Computed values

According to HSE, TaNb6WC4 [P3m1] (+1% biaxial (0001) strain at constant perpendicular cell length) has a computed band gap of 0.00 eV.